DFT results

compound	space group	system	functional	Seebeck coefficient at 600 K and an electron concentration of 10²⁰ cm⁻³ in the constant relaxation time approximation [uV/K]	electron conductivity effective mass m*c (n = 10²⁰ cm⁻³, T = 600 K) [m0]	complexity factor Nv*K* at an electron doping level of 10²⁰ cm⁻³ and T = 600 K	n-type PF_max (600 K, τ = 10 fs) [μW/(cm K²)]	peak thermoelectric power factor (PF) for electrons along the most favorable axis at 600 K with a constant relaxation time of 10 fs [μW/(cm K²)]	best-to-worst-axis S²σ ratio at 600 K, at the electron concentration that maximises the best-axis S²σ
ordered Cd₀.₅Zn₀.₅GeP₂	#82	temperature: 600, bands: hse06, doping: 20	Boltzmann transport at a constant relaxation time (r2SCAN's bands fitted to HSE06's, with spin-orbit coupling)	-176	0.33	4.1	54.1	62.5	1.5